First-principles data

Formula  Space group  System  Theory  Result
AgPdAs2O7  C2  -  r2SCAN meta-GGA  average atomic basin volume of silver from Bader analysis 17.1 Å³; average atomic basin volume of palladium from Bader analysis 13.1 Å³; average atomic basin volume of arsenic from Bader analysis 8.0 Å³; average atomic basin volume of oxygen from Bader analysis 13.7 Å³
MgCuAl  Imma  under 20 GPa pressure  HSE06 hybrid DFT  density of electronic states g(E) within roughly 0.2 eV on either side of the Fermi level 0.175 states/eV per atom
CaY₃Pt₄  Pm  -  r2SCAN meta-GGA  wavelength of the dip in reflectivity 530 nm; reflectance at the dip 43 %
MgPd₅  R32  -  r2SCAN with the coupling to phonons  electronic heat capacity coefficient γel (r2SCAN functional) 26.49 mJ/(mol K²)